[DFT-r2SCAN] BaSnS3 (Pnma) (remark: without LO-TO splitting): highest zone-center phonon = 331 cm-1
[DFT-r2SCAN] white tin (Sn) (remark: without LO-TO splitting): highest zone-center phonon = 127 cm-1 [measured: highest zone-centre phonon 126.6 cm⁻¹ (β-Sn, Γ5 mode, zero-pressure value of fit to pressure data, Raman spectroscopy)]
[PET-OMAD-S (machine-learned potential)] HfTa2C3 (I4/mmm) (remark: without LO-TO splitting): highest zone-center phonon = 662 cm-1
[PET-OMAD-S (machine-learned potential)] KCuP (P63/mmc) (remark: without LO-TO splitting): highest zone-center phonon = 333 cm-1
[r2SCAN+rVV10] K2HgO2 (I4/mmm) (remark: without LO-TO splitting): highest zone-center phonon = 626 cm-1
[PET-OMat-S (machine-learned potential)] Zr2HfC (P63/mmc) (remark: without LO-TO splitting): highest zone-center phonon = 521 cm-1
[PET-MAD-S 1.6 (machine-learned potential)] Ta2NbN3 (P-62c) (remark: without LO-TO splitting): highest zone-center phonon = 687 cm-1
[r2SCAN+rVV10] ZrP2O6F2 (P-3m1) (remark: without LO-TO splitting): highest zone-center phonon = 1154 cm-1
[PET-OMAD-S (machine-learned potential)] CsCl-type LiHg (Pm-3m) (remark: without LO-TO splitting): highest zone-center phonon = 281 cm-1
[DFT-PBE] BaZn4Si3 (P4/mmm) (remark: without LO-TO splitting): highest zone-center phonon = 343 cm-1
[DFT (LDA)] TiSi2C3 (I-4m2) (remark: without LO-TO splitting): highest zone-center phonon = 832 cm-1
[DFT-PBEsol] KLiTe (P4/nmm) (remark: without LO-TO splitting): highest zone-center phonon = 337 cm-1